DFT results

- KHgMnBr6 in P-31c: r2SCAN+U+rVV10 current spin polarization 100 %
- AcRhPO in P4/nmm: r2SCAN current spin polarization 30 %